Simulation summary

Compound, Symmetry, Case, Functional, Linear specific heat coefficient γ [mJ/(mol K²)]
TaMoSi, -, "film with its surfaces parallel to the (010) planes, ~12 Å thick ({100} of the parent tetragonal lattice), outermost Ta replaced by V", PBEsol+DMFT, 8.739
orthorhombic Ti3S, #63, -, PBEsol+DMFT, 8.200
rhombohedral Sr3Rh7Cu2, #166, under 2.5 GPa, PBEsol+DMFT, 35.76
cubic FeIr3, #221, (111) in-plane biaxial strain of +1.5%, PBEsol+DMFT, 16.080
Ti2Pd2Sn, R-3m, -, PBEsol+DMFT, 22.525
hexagonal ScNiGa, #194, -, PBEsol+DMFT, 4.188
orthorhombic Pt2Ni2CuRu3, #69, -, PBEsol+DMFT, 43.792
tetragonal TaMoCo4Al2, #123, (001) in-plane biaxial strain of -0.75%, PBEsol+DMFT, 64.448
tetragonal Ag4CoAl5, #123, -, PBEsol+DMFT, 11.84
Pd3In, Pm-3m, -0.8% uniaxial strain along [111], PBEsol+DMFT, 4.692
orthorhombic HfV2N, #36, -, PBEsol+DMFT, 10.644
Rh3As2, P-4m2, -, PBEsol+DMFT, 6.150
orthorhombic V2CuS4, #44, -, PBEsol+DMFT, 18.543
orthorhombic HfNiPb, #62, -, PBEsol+DMFT, 5.331
hexagonal Zr3Ti3GeSi2, #189, -, PBEsol+DMFT, 14.859
tetragonal Pd4Pt5, #139, -, PBEsol+DMFT, 45.297